{"formula": "Pd₇Zn", "sg": "Fm3̄m", "xc": "HSE06 hybrid DFT", "computed band gap [eV]": 0.00}